Simulation summary

Crystal, Space group, Functional, Result
TlTiVF6, C2/c, r2SCAN+U, cell volume (36 atoms) 621.7 Å³
LiZr2N3, P-3m1, r2SCAN meta-GGA, cell volume (Z = 1) 71.22 Å³